* Co6BSn2 in Fm-3m: PBEsol unit-cell volume (36 atoms) 412.3 Å³, volume per atom 11.45 Å³
* BaAg2SiS3Se in P21: MACE-MPA-0 (machine-learned potential) unit-cell volume (Z = 2) 391.7 Å³
* Mg-Sc-Au compound Mg₂Sc₂Au in I4/mmm, no. 139: r²SCAN unit-cell volume 217.1 Å³, number of formula units Z 2
* RbLaSe₂ (rubidium lanthanum selenide) in R-3m, no. 166: MS2 unit-cell volume (hexagonal axes) 408.6 Å³, number of atoms in the cell 12
* TiNbInC (titanium niobium indium carbide) in P-6m2, no. 187: PET-OMat-S (machine-learned potential) unit-cell volume 125.0 Å³, number of atoms in the cell 8
* Cs6Sb2Se7 in P21: HSE06+D3 unit-cell volume 1188 Å³, number of formula units Z 2
* In₃AlP₂As₂ in R3m, no. 160: PET-MAD-S 1.6 (machine-learned potential) unit-cell volume (hexagonal axes) 615.3 Å³, number of formula units Z 3
* B₂NSb in R3m, no. 160: PBEsol unit-cell volume (hexagonal axes) 142.2 Å³, number of atoms in the cell 12